[r2SCAN meta-GGA] Ba2IrAuZn6 (space group Fm-3m): highest NQR line (Zn) = 12.7 MHz
[r2SCAN meta-GGA] Rb2HfTeO6 (space group Fm-3m): highest NQR line (O) = 2.44 MHz
[r2SCAN meta-GGA] cubic double perovskite Ba2YBiO6: highest NQR line (O) = 1.38 MHz